Q: What does r2SCAN+U shifted to the HSE06 gap give for the strontium manganese molybdenum oxide Sr$_2$MnMoO$_6$ (space group P1)?
A: The calculated onset–gap separation (E$_{onset}$ − E$_{gap}$) is 0.54 eV, the direct-transition absorption onset at α = 10 × 10⁴ cm⁻¹ is 1.56 eV, the direct contribution to the absorption coefficient at 589 nm is 23 per μm and the ideal solar cell efficiency for a 0.5 μm thick absorber with direct absorption only is 18.8 %.

Task: estimate the r²SCAN result for LaBS$_3$ (space group C2/m).
Answer: K$_0$ 64 GPa

Task: estimate the r2SCAN with HSE06 band edges result for a Si vacancy in BaSrMgSi$_2$O$_7$ (space group P2$_1$) (site 2a: 0.44 0.47 0.6).
Answer: ZPL for capture of a valence-band hole (initial charge state -2) 3.49 eV, reorganization energy for hole capture by the q = -2 defect 1.27 eV, mean phonon energy of the q → q + 1 hole-capture transition with q = -2 43 meV, crossing-point barrier for nonradiative multiphonon hole capture by the center in charge state -2 0.98 eV, luminescence band maximum for radiative capture of a hole by the defect with charge -2 2.23 eV and emission linewidth at 300 K for hole capture by the -2 charge state 0.67 eV

Q: What does r²SCAN give for the vanadium ruthenium germanide V$_3$Ru$_4$Ge (space group Pmmm)?
A: The ΔE$_f$ is -0.3 eV/atom.

Task: estimate the r2SCAN+U result for the manganese palladium fluoride MnPd$_2$F$_8$ (space group C2/c).
Answer: mean atoms-in-molecules (AIM) charge on Mn 2.02 e, mean atoms-in-molecules (AIM) charge on Pd 1.41 e and mean atoms-in-molecules (AIM) charge on F -0.61 e

Task: estimate the r²SCAN result for L21 Fe$_2$TiGa.
Answer: unscreened free-electron (Drude) plasma energy 4.17 eV, lowest plasmon energy 16.04 eV, solar absorptivity of the opaque material 44 %, VLT (10 nm film) 23 % and mean ε2 over 800–2500 nm (interband only, no Drude term) 29

Task: estimate the HSE06 result for substitutional O on the As site paired with substitutional Sn on the Ga site in gallium(III) arsenide (GaAs) (remark: the host may rearrange around O_As(-1)).
Answer: binding energy E$_b$ (isolated defects minus complex) for ($\mathrm{O_{As}}$-$\mathrm{Sn_{Ga}}$)$^{×}$ formed from $\mathrm{O_{As}}$′ + $\mathrm{Sn_{Ga}}^{•}$ 1.17 eV

Task: estimate the PBEsol result for BaY (space group Cmmm).
Answer: lowest optical-branch frequency at the BZ center (negative for an imaginary mode) -41.09 cm^-1

Task: estimate the r²SCAN result for intermetallic ZrPd$_4$Pt$_3$ (space group Immm).
Answer: real part ε$_1$ of the complex permittivity for 633 nm light -9.3 and imaginary relative permittivity (2nk) at 633 nm 34

Task: estimate the r²SCAN result for intermetallic CaPdIn$_4$ (space group Cmcm).
Answer: D$_{calc}$ 7.10 g cm⁻³, formation energy with respect to competing phases 11 meV/atom, cohesive energy (E$_{coh}$) 3.16 eV/atom and DOS at the Fermi level 0.32 per eV per atom

Task: estimate the HSE06 result for Ga4As3Bi (space group P-43m).
Answer: lowest optical-branch frequency at the BZ center (negative for an imaginary mode) 60.26 cm^-1

Task: estimate the r2SCAN+rVV10 result for In$_2$H$_2$Te$_2$SO$_{11}$ (space group C2/c).
Answer: ΔE$_f$ -1.5 eV/atom

Q: What does r2SCAN+rVV10 give for U$_2$H$_2$IBr$_3$ (space group P3m1)?
A: The density-of-states mass of conduction electrons is 2.2 m_e, the N$_c$ at 300 K is 8.1e+19 per cm³, the splitting between the lowest CB and the next like-spin CB is 0.04 eV, the valence-band hole effective mass is 33 m_e, the density-of-states mass m$_d$* for holes is 16 m_e and the valence-band effective DOS at 300 K is 1.6e+21 per cm³.

Q: What does r²SCAN give for hafnium diarsenide (HfAs$_2$) (space group I4/mcm)?
A: The 5d-projected electron count per Hf site in the occupied bands is 3.0, the occupied Hf 5d band center relative to the Fermi level is -3.18 eV, the 4s-projected electron count per As site in the occupied bands is 1.6, the occupied As 4s band center relative to the Fermi level is -11.18 eV, the 4p-projected electron count per As site in the occupied bands is 3.6 and the occupied As 4p band center relative to the Fermi level is -3.33 eV.

Task: estimate the r²SCAN result for InGaPSb (space group P3m1) (remark: doubtful).
Answer: lattice contribution to the c-axis thermal conductivity at 300 K 7.956 W m⁻¹ K⁻¹

Q: What does r2SCAN+rVV10 give for the yttrium antimonide YSb$_2$ (space group Cmce)?
A: The Sb–Sb nearest-neighbor distance is 2.83 angstrom and the closest Y–Sb contact distance is 3.08 angstrom.